First-principles data

According to DFT-r2SCAN, Ga1 N1 Y2 Zr1 in P4/mmm has an energy above hull of 109 meV/atom, a cohesive energy of 5.35 eV/atom, a states at Fermi level of 0.38 per eV per atom, an unenhanced Sommerfeld coefficient of 4.55 mJ/(mol K²) and a density of 5.87 g/cm³.

At the r2SCAN+rVV10 level, Cs6 Os1 P4 in P6₃mc shows an energy above hull of 26 meV/atom, a cohesive energy of 2.95 eV/atom, a states at Fermi level of 0.29 per eV per atom, an unenhanced Sommerfeld coefficient of 7.5 mJ/(mol K²), a density of 4.38 g/cm³ and a formation energy with spin-orbit coupling of -0.451 eV/atom.

According to DFT-r2SCAN, Ba2 Mg1 Pd4 Sn3 in P4̄m2 has an energy above hull of 41 meV/atom, a cohesive energy of 3.93 eV/atom, a states at Fermi level of 0.60 per eV per atom, an unenhanced Sommerfeld coefficient of 14.1 mJ/(mol K²), a density of 7.39 g/cm³ and a formation energy with spin-orbit coupling of -0.725 eV/atom.

According to DFT-r2SCAN, Al4 Ca1 La1 Ni2 in Amm2 has an energy above hull of 19 meV/atom, a cohesive energy of 4.26 eV/atom, a states at Fermi level of 0.59 per eV per atom, an unenhanced Sommerfeld coefficient of 11.20 mJ/(mol K²) and a density of 4.34 g/cm³.

At the DFT-r2SCAN level, Ca2 Cu1 Ge3 in P6/mmm shows an energy above hull of 10 meV/atom, a cohesive energy of 3.87 eV/atom, a states at Fermi level of 0.26 per eV per atom, an unenhanced Sommerfeld coefficient of 3.66 mJ/(mol K²) and a density of 4.67 g/cm³.

At the DFT-r2SCAN level, Hf2 Mn1 Pd1 in P4/mmm shows an energy above hull of 49 meV/atom, a cohesive energy of 5.40 eV/atom, a states at Fermi level of 0.53 per eV per atom, an unenhanced Sommerfeld coefficient of 5.04 mJ/(mol K²), a density of 12.85 g/cm³ and a formation energy with spin-orbit coupling of -0.394 eV/atom.

According to DFT-r2SCAN, Ag2CuAlSe4 in I-4 has an energy above hull of 69 meV/atom, a cohesive energy of 3.30 eV/atom, a states at Fermi level of 0.89 per eV per atom, an unenhanced Sommerfeld coefficient of 16.80 mJ/(mol K²) and a density of 5.43 g/cm³.

At the DFT-r2SCAN level, Ge4 Ir1 La2 Rh3 in P4̄m2 shows an energy above hull of 19 meV/atom, a cohesive energy of 5.61 eV/atom, a states at Fermi level of 0.58 per eV per atom, an unenhanced Sommerfeld coefficient of 13.7 mJ/(mol K²), a density of 9.54 g/cm³ and a formation energy with spin-orbit coupling of -0.920 eV/atom.